First-principles data

Within r²SCAN, Y3AgAu2In3 (P-62m) is found to have a shear modulus of 37.6 GPa, a Young's modulus of 98.7 GPa, a Poisson ratio of 0.31, a density of 8.99 g/cm³, a hydrostatic bulk modulus of 86.9 GPa and a universal anisotropy index of 2.8.
Cu4Sn2Sr (I4/mcm, tetragonal) was studied in r²SCAN (remark: metallic, and in good metals electrons carry most of the heat), where its bulk over shear modulus equals 2.34, its longitudinal sound speed equals 4.22 km/s, its transverse sound speed equals 2.20 km/s, its mean sound speed equals 2.46 km/s, its Debye temperature equals 277 K and its minimum lattice thermal conductivity equals 0.69 W/(m K).
O4SbSc (P2_1/c, monoclinic) was studied in r²SCAN, where its nearest neighbours (Sb–O) equals 1.95 Å and its nearest neighbours (Sc–O) equals 2.09 Å.
the scandium monogermanide–silicon(111) interface was studied in r2SCAN with HSE06 band edges, where its electron barrier equals 0.249 eV and its hole barrier equals 0.870 eV.
Within BLYP, CaCrMnP2 (I-4m2, tetragonal) is found to have a net magnetic moment of 0.59 μB/atom.
CmPd3 (Pm-3m, cubic) was studied in HSE06 (remark: not the ground state), where its calculated band gap equals 0.00 eV.
O8Sb2ScY (I-4m2, tetragonal) was studied in LDA (remark: doubtful: it includes the strain energy of another functional's geometry), where its formation energy equals -2.48 eV/atom.
CsGdBeTe3 (Cmcm) was studied in r2SCAN+rVV10, where its hole mass (along a) equals 0.20 m_e, its hole mass (along c) equals 2.4 m_e and its hole mass (along b) equals 3.0 m_e.
Within r2SCAN+DMFT at 600 K, BiNi4O8 (R-3m, rhombohedral) is found to have a magnetic ions' share of the states at the poorer edge of the gap by DMFT, taken as 0 if there is no gap or a wide band sets it of 0.00 %.
Within r²SCAN, Sc8As3P3S (R-3m) is found to have an elastic constant (C11) of 172 GPa, an elastic constant (C12) of 45.3 GPa, an elastic constant (C13) of 58.2 GPa, an elastic constant (C33) of 158 GPa, an elastic constant (C44) of 75.7 GPa and an elastic constant (C14) of -18.7 GPa.
Within r²SCAN, AgF6KZr (P312, trigonal) (P = 10 GPa) is found to have a lowest optical phonon at the zone centre (negative if imaginary) of -126.3 cm⁻¹, a mean electronic relative permittivity of 2.391, a long-wavelength refractive index (mean over directions) of 1.546 and a birefringence (extraordinary less ordinary index) of -0.077.
Within r2SCAN+rVV10, amorphous Se65Ge23In12 (remark: a learned potential made the glass; this method failed its lab check; its conductivities tend to be low) is found to have a Allen-Feldman thermal conductivity (100 K) of 0.140 W/(m K), a Allen-Feldman thermal conductivity (150 K) of 0.150 W/(m K), a Allen-Feldman thermal conductivity (200 K) of 0.155 W/(m K), a Allen-Feldman thermal conductivity (250 K) of 0.157 W/(m K), a Allen-Feldman thermal conductivity (400 K) of 0.160 W/(m K) and a Allen-Feldman thermal conductivity (500 K) of 0.160 W/(m K).
Within HSE06 + SOC, Mo2Se6W (P3m1, trigonal) is found to have a undoped Seebeck coefficient with scattering by density of states (900 K) of 617 μV/K.
monoclinic LSO(10-1) on top of zircon-type hafnium silicate (100) was studied in r2SCAN+rVV10 with HSE06 band edges, where its valence offset (film less substrate) equals 0.672 eV and its conduction offset (film less substrate) equals -0.101 eV.
Within HSEsol, the (010) surface of CaAl2O4 (P21/m) (9.4 Å film) is found to have a surface electron affinity of 1.01 eV.
HfGa12 (Fm-3m) was studied in HSE06 (remark: doubtful: it includes the strain energy of another functional's geometry), where its formation energy equals 0.36 eV/atom.
Within r2SCAN+rVV10, cubic copper(I) iodide (110)/cubic indium arsenide (110) is found to have a work of separation of 0.87 J/m², a shortest distance across of 2.32 Å and an interface dipole of 0.09 eV.
S4Sc2Ti (C2/m, monoclinic) was studied in r²SCAN, where its mean Bader charge (Sc) equals 1.82 e, its mean Bader charge (Ti) equals 1.55 e and its mean Bader charge (S) equals -1.30 e.
Within optB88-vdW, NNbTa(010) (P2_1/m, monoclinic) (9.3 Å slab) is found to have a work function of 3.45 eV.
sulvanite Cu3NbTe4 (P-43m, cubic) was studied in r2SCAN+rVV10, where its bulk modulus equals 38 GPa.
Cs4H8K3Rb (R-3m, rhombohedral) was studied in r2SCAN+rVV10, where its field gradient Vzz (Rb) equals 2.97 ×10²¹ V/m², its field gradient's asymmetry (Rb) equals 0.00, its quadrupole coupling size (Rb) equals 9.60 MHz, its highest NQR line (Rb) equals 4.80 MHz, its field gradient Vzz (K) equals 0.90 ×10²¹ V/m² and its field gradient's asymmetry (K) equals 0.40.
MnS2Sb (R-3m, rhombohedral) was studied in r2SCAN + SOC, where its magnetic anisotropy constant equals 0.39 MJ/m³, its magnetic anisotropy energy equals 0.21 meV per magnetic atom, its magnetic anisotropy field equals 1.8 T, its magnetic hardness parameter equals 1.29, its bound on the energy product equals 59 kJ/m³ and its spin magnetisation equals 0.55 T.
Within r²SCAN, FeNb2 (I4/mcm, tetragonal) is found to have a nearest neighbours (Fe–Fe) of 2.48 Å and a nearest neighbours (Nb–Fe) of 2.64 Å.
PbMg2ZnSeTe3 (Amm2) was studied in PBEsol, where its shear modulus (Hill average) equals 19.30 GPa, its Young's modulus (Hill average) equals 50.46 GPa, its Poisson's ratio (Hill average) equals 0.307, its longitudinal speed of sound in a polycrystal equals 3.338 km/s, its transverse speed of sound in a polycrystal equals 1.760 km/s and its elastic Debye temperature equals 197.5 K.